La2Ni2Zn in Immm / r2SCAN / unit cell volume: 203.4 Å³ / number of atoms in the cell: 10